1. FePt3 (Pmmn): r2SCAN meta-GGA states at the Fermi level per eV per atom of its element (Fe 3d) 0.29, states at the Fermi level per eV per atom of its element (Pt 5d) 0.65